compound & functional & remark & result \\
\hline
2D heterostructure WSeS/WSe2 & r2SCAN+rVV10 with HSE06 band edges & - & conduction band offset ΔE_c (positive if lower in WSe2) -0.460 eV \\
2D heterostructure SnSe2/WSeS & r2SCAN+rVV10 with HSE06 band edges & - & conduction band offset ΔE_c (positive if lower in WSeS) -1.05 eV \\
2D heterostructure ScOBr/PtTeS & r2SCAN+rVV10 with HSE06 band edges & - & conduction band offset ΔE_c (positive if lower in PtTeS) 2.00 eV \\
LaOI on ZrSe3 & r2SCAN+rVV10 with HSE06 band edges & - & conduction band offset ΔE_c (positive if lower in ZrSe3) 2.08 eV \\
2D heterostructure PtTe2/PtSeS & r2SCAN+rVV10 with HSE06 band edges & unreliable, as it has next to no gap & conduction band offset ΔE_c (positive if lower in PtSeS) 0.416 eV \\
2D heterostructure ZrS3/WSe2 & r2SCAN+rVV10 with HSE06 band edges & - & conduction band offset ΔE_c (positive if lower in WSe2) -1.062 eV \\
2D heterostructure GeBi2Te4/HfNCl & r2SCAN+rVV10 with HSE06 band edges & - & conduction band offset ΔE_c (positive if lower in HfNCl) -0.539 eV \\
2D heterostructure PtTe2/PdS2 & r2SCAN+rVV10 with HSE06 band edges & - & conduction band offset ΔE_c (positive if lower in PdS2) 0.0597 eV \\
2D heterostructure HfSe2/MoxW1−xS2 (x = 0.75) & r2SCAN+rVV10 with HSE06 band edges & - & conduction band offset ΔE_c (positive if lower in Mo0.75W0.25S2) -0.666 eV \\
2D heterostructure ZnPS3/In2Se3-oct & r2SCAN+rVV10 with HSE06 band edges & - & conduction band offset ΔE_c (positive if lower in In2Se3-oct) 2.033 eV \\
2D heterostructure PbO/WSe2 & r2SCAN+rVV10 with HSE06 band edges & - & conduction band offset ΔE_c (positive if lower in WSe2) 1.62 eV \\
2D heterostructure WTeSe/ZrS2 & r2SCAN+rVV10 with HSE06 band edges & - & conduction band offset ΔE_c (positive if lower in ZrS2) 1.00 eV \\
2D heterostructure WSSe/MgPSe3 & r2SCAN+rVV10 with HSE06 band edges & - & conduction band offset ΔE_c (positive if lower in MgPSe3) 0.236 eV \\
2D heterostructure MoSeTe/ZrSe2 & r2SCAN+rVV10 with HSE06 band edges & unreliable, as it has next to no gap & conduction band offset ΔE_c (positive if lower in ZrSe2) 1.32 eV \\
2D heterostructure MoxW1−xSe2 (x = 0.5)/MoSSe & r2SCAN+rVV10 with HSE06 band edges & - & conduction band offset ΔE_c (positive if lower in MoSSe) -0.0188 eV \\
2D heterostructure MgI2/InSe & r2SCAN+rVV10 with HSE06 band edges & - & conduction band offset ΔE_c (positive if lower in InSe) 1.56 eV \\
2D heterostructure MoTeS/MoSeTe & r2SCAN+rVV10 with HSE06 band edges & unreliable, as it has next to no gap & conduction band offset ΔE_c (positive if lower in MoSeTe) -1.18 eV \\
2D heterostructure WSi2N4/PbI2 & r2SCAN+rVV10 with HSE06 band edges & - & conduction band offset ΔE_c (positive if lower in PbI2) 1.30 eV \\
2D heterostructure PbI2/MoSi2N4 & r2SCAN+rVV10 with HSE06 band edges & - & conduction band offset ΔE_c (positive if lower in MoSi2N4) -0.676 eV \\
2D heterostructure TiNBr/PtSe2 & r2SCAN+rVV10 with HSE06 band edges & - & conduction band offset ΔE_c (positive if lower in PtSe2) -1.24 eV \\
2D heterostructure HfSSe/MoTeS & r2SCAN+rVV10 with HSE06 band edges & - & conduction band offset ΔE_c (positive if lower in MoTeS) -0.0489 eV \\
2D heterostructure MoSSe/MoxW1−xTe2 (x = 0.25) & r2SCAN+rVV10 with HSE06 band edges & - & conduction band offset ΔE_c (positive if lower in Mo0.25W0.75Te2) -0.00934 eV \\